We ran PBEsol on Rh3Pt4Cu2 (space group P-3m1) and found that its density is 16.25 g/cm³ and its states at Fermi level is 1.37 per eV per atom.
When B2NAs (space group P-4m2) is calculated with PBEsol, the density is 4.854 g/cm³, the mean distance to the nearest neighbour is 1.773 Å, the lattice constant a is 2.973 Å, the lattice constant c is 4.278 Å and the mean distance from the B site to its 2 nearest neighbours is 1.703 Å.